According to r²SCAN, tetragonal LaCu₂GaSi (space group P4/nmm, No. 129) has an ε2^inter(3 eV) of 13 and an ε2^inter(5 eV) of 8.5. At the PET-OMat-S+D3(BJ) (machine-learned potential) level, InAl5AsSb5 (space group P3m1) shows a lowest optical-branch frequency at the BZ center (negative for an imaginary mode) of 29.64 cm^-1. At the r²SCAN level, AlRe2O6 (space group P42/mnm) shows a largest site-resolved magnetic moment of 0.53 μ_B, a saturation magnetization of 0.00 T, an abs((N_↑ − N_↓)/(N_↑ + N_↓)) at EF of 0.00 % and a lowest energy among non-FM spin configurations, referenced to FM of -16 meV per magnetic atom. According to r²SCAN+rVV10, tetragonal Sr₄GeP₄ (space group P4₂/nmc, No. 137) (remark: without LO-TO splitting) has an ω_max(Γ) of 334 cm^-1. At the r²SCAN + SOC level, p-type carriers in monoclinic Bi₄Te₅S (space group Cm, No. 8) (remark: The undoped crystal's own electrons and holes change the coefficient by 10 μV/K or more up to 10¹⁹ per cm³ at 300 K, up to 10²⁰ at 600 K and up to 10²⁰ at 900 K, and the second set's often at heavier doping and lower temperature too. Those values, of which some even have their sign reversed, hang on the gap, and on giving electrons and holes the same relaxation time. r2SCAN usually makes a gap too narrow. HSE06 gives these bands a gap of 0.04 eV) shows a thermoelectric power at 300 K and a carrier density of 1e+18 cm⁻³ of 24 uV/K, a thermoelectric power at 300 K and a carrier density of 1e+19 cm⁻³ of 204 uV/K, a thermoelectric power at 300 K and a carrier density of 1e+20 cm⁻³ of 133 uV/K and a thermoelectric power at 300 K and a carrier density of 1e+21 cm⁻³ of 24 uV/K. According to HSE, monoclinic C₆H₁₄Cl₂MnN₂O₄ (space group P2₁, No. 4) has a computed minimum direct energy gap of 5.13 eV. According to r²SCAN + SOC, Na2Th(PO4)2 (space group C2/c) has a spin-splitting energy ΔE (VB) of 0.00 meV, a valence-band linear Rashba/Dresselhaus spin-splitting coefficient of 0.00 eV Å, an energy separation of the spin-split conduction bands of 0.00 meV and a spin-splitting parameter α of the conduction band of 0.00 eV Å. At the r²SCAN+rVV10 with HSE06 band edges level, a Biᵢ center in trigonal BiI₃ (bismuth triiodide) (space group P3̄1m, No. 162) (remark: further charges may be stable) shows a zero-phonon transition energy for electron capture by the q = +2 defect of 1.46 eV, a Franck–Condon shift for electron capture at charge +2 of 1.03 eV, an average phonon energy for electron capture in charge state +2 of 6 meV, a lower bound on the HR factor for electron capture at charge +2 of 183.2 and a classical energy barrier to non-radiative electron capture by the defect in charge state +2 of 0.04 eV. At the r²SCAN level, orthorhombic CaAg₂In₅ (space group Immm, No. 71) shows a width of the hyperbolic region of 0.00 eV and a mean ε2 over 800–2500 nm (interband only, no Drude term) of 60. According to r²SCAN, a neutral Ga vacancy in Fe3Ga4 (space group C2/m) (site 4i at 0.27 0 0.08, Ga-rich) (remark: ends as Fe on Ga's site beside a vacancy of Fe) has a formation energy of the unrelaxed defect of 1.99 eV and a total magnetic moment change ΔM of 1.4 μ_B. At the r²SCAN level, antifluorite lithium selenide (space group Fm3̄m, No. 225) shows a ν of the strongest IR band of 283 cm^-1, an intensity of the strongest infrared line of 909 km/mol, a sum of infrared (IR) band intensities of 909 km/mol and a highest infrared-active longitudinal optical mode frequency of 389 cm^-1. At the r²SCAN with HSE06 band edges level, a Tiᵢ center in monoclinic Bi₂Ti₄O₁₁ (bismuth tetratitanate) (space group C2/c, No. 15) (remark: further charges may be stable) shows a PL FWHM (300 K, hole capture, initial charge 0) of 0.49 eV. At the HSE06 + SOC level, p-type carriers in monoclinic Mg₂TiTa₂N₆ (space group C2/m, No. 12) shows a max. power factor/τ (Seebeck magnitude ≥ 100 μV/K, T = 300 K) of 11 ×10¹⁰ W/(m K² s). At the MS-B86bl level, trigonal TaSn₂S₄Se₂ (space group P3̄m1, No. 164) shows a DOS within ~0.4 eV of EF of 0.229 states/eV per atom. At the r²SCAN+rVV10 with HSE06 band edges level, an Al_Sn center in orthorhombic Ag₂SnTeSe₂ (space group Cmc2₁, No. 36) (Δμ at the growth limit of lowest defect ΔHf) shows a defect formation energy at mid-gap of 0.45 eV. At the r²SCAN+U level, monoclinic Ag₃Ni₃TeO₈ (space group C2/m, No. 12) shows a shortest Te–O bond length of 1.91 Å, a shortest Ni–O bond length of 2.00 Å and a shortest Ag–O bond length of 2.07 Å.